crystal & space group & functional & result \\
\hline
Ag2In2GeSe6 & Cc & optB86b-vdW & cell volume (Z = 4) 1155 Å³ \\
caesium calcium chloride & I4/mcm & r²SCAN0 & volume of the unit cell 632.4 Å³; number of formula units Z 4 \\
WV$_{3}$C$_{4}$ & P-6m2 & PET-OMAD-S (machine-learned potential) & volume of the conventional unit cell 74.29 Å³; number of formula units Z 1 \\
K$_{2}$SnNb$_{3}$O$_{8}$F & Cm & r²SCAN & cell volume (Z = 2) 399.6 Å³ \\
SrAgSi$_{3}$ & Fmm2 & r²SCAN & cell volume (20 atoms) 394.6 Å³ \\
Pb$_{4}$P$_{5}$N$_{3}$ & R3 & PET-OMat-S (machine-learned potential) & unit cell volume (hexagonal axes, 36 atoms) 805.1 Å³ \\
CaBe$_{2}$Te$_{3}$ & Cc & HSE & unit-cell volume (Z = 4) 636.5 Å³ \\
YGaO3 & I4/mcm & SevenNet-0 (machine-learned potential) & volume of the conventional unit cell (20 atoms) 225.2 Å³ \\